Simulation summary

compound, space group, system, method, remark, result
4H-SiC, -, (V_Si + Al_Si) complex, DFT (r2SCAN), Al_Si–v_Si(-4) may not be converged; Al_Si–v_Si can rearrange into a lower defect; v_Si can rearrange into a lower defect, binding energy of the complex for Al_Si^{-} + V_Si^{3-} ⇌ (Al_Si-V_Si)^{4-} (positive = bound) -1.18 eV
β-Si3N4, P63/m, C on Si's site next to O on N's site, hybrid DFT (HSE06), the host may rearrange around O_N(0), binding energy of the complex for neutral pair from neutral constituents (positive = bound) 2.67 eV
alpha-quartz GeO2, P3_121, (V_Ge + F_O) complex, DFT (r2SCAN), F_O–v_Ge can rearrange into a lower defect; v_Ge can rearrange into a lower defect, binding energy of the complex for F_O^{+} + V_Ge^{-} ⇌ (F_O-V_Ge)^{0} (positive = bound) 3.26 eV; binding energy of the complex for F_O^{+} + V_Ge^{2-} ⇌ (F_O-V_Ge)^{-} (positive = bound) 3.56 eV
theta-Al2O3, -, (N_O + N_O) complex, PBE0, -, binding energy of the complex for N_O^{+} + N_O^{2+} ⇌ (N_O-N_O)^{3+} (positive = bound) 2.96 eV; binding energy of the complex for N_O^{+} + N_O^{+} ⇌ (N_O-N_O)^{2+} (positive = bound) 2.52 eV; binding energy of the complex for N_O^{0} + N_O^{0} ⇌ (N_O-N_O)^{0} (positive = bound) 2.01 eV; binding energy of the complex for N_O^{-} + N_O^{-} ⇌ (N_O-N_O)^{2-} (positive = bound) -0.59 eV
alpha-quartz SiO2, P3_221, (S_O + Mg_Si) complex, hybrid DFT (HSE06), -, binding energy of the complex for EF at midgap (positive = bound) 1.38 eV; binding energy of the complex for EF at the CBM (positive = bound) 0.71 eV
polar orthorhombic HfO2, Pca2_1, (V_O + V_Hf) complex, PBE0, v_Hf–v_O(-4) may not be converged; v_Hf(-4) may not be converged; v_Hf can rearrange into a lower defect, binding energy of the complex for V_Hf^{4-} + V_O^{0} ⇌ (V_Hf-V_O)^{4-} (positive = bound) 0.21 eV
zinc-blende CdTe, F-43m, (V_Cd + Ag_Cd) complex, hybrid DFT (HSE06), Ag_Cd–v_Cd(-3) is lower with its parts further apart; Ag_Cd–v_Cd can rearrange into a lower defect, binding energy of the complex for Ag_Cd^{-} + V_Cd^{2-} ⇌ (Ag_Cd-V_Cd)^{3-} (positive = bound) -0.64 eV
rhombohedral LaAlO3, R-3c, Ca on La's site next to a vacancy of Al, PBE0, the host may rearrange around Ca_La–v_Al(0); the host may rearrange around v_Al(+1); a level of Ca_La–v_Al may be missing, binding energy of the complex for Ca_La^{-} + V_Al^{+} ⇌ (Ca_La-V_Al)^{0} (positive = bound) 1.32 eV